DFT results

According to DFT-PBEsol, BLa2Pt4 [P21/m, No. 11] has a net magnetic moment of 0.00 μB per formula unit. According to DFT (r2SCAN), BaFe2Se2Te [Pm, No. 6] has a net magnetic moment of 0.00 μB per formula unit. At the DFT (r2SCAN) level, hexagonal LuMnO3 [P63cm, No. 185] shows a net magnetic moment of 0.00 μB per formula unit. According to r2SCAN+rVV10, MgSe2TeZn2 [P21, No. 4] has a net magnetic moment of 0.00 μB per formula unit.